DFT results

[DD-r2SCANH with spin-orbit coupling] triclinic BaMg₃Ga₂Ge₂O₁₀Cl₂ (P1̄, No. 2): excess of the least direct gap over the band gap by DD-r2SCANH = 0.00 eV
[DD-r2SCANH] Sc2O2S (P63/mmc): excess of the least direct gap over the band gap by DD-r2SCANH = 0.64 eV
[DD-r2SCANH with spin-orbit coupling] monoclinic ordered ZnTe₀.₁₂₅Se₀.₂₅S₀.₆₂₅ (C2, No. 5): excess of the least direct gap over the band gap by DD-r2SCANH = 0.00 eV
[DD-r2SCANH with spin-orbit coupling] rhombohedral LuCu₃S₃ (R3̄, No. 148): excess of the least direct gap over the band gap by DD-r2SCANH = 0.06 eV
[DD-r2SCANH] 10H-SiC (P3m1, No. 156): excess of the least direct gap over the band gap by DD-r2SCANH = 1.22 eV
[DD-r2SCANH with spin-orbit coupling] orthorhombic CaRh₂O₄ (Pnma, No. 62): excess of the least direct gap over the band gap by DD-r2SCANH = 0.02 eV
[DD-r2SCANH with spin-orbit coupling] LaSeS (P21/c): excess of the least direct gap over the band gap by DD-r2SCANH = 1.25 eV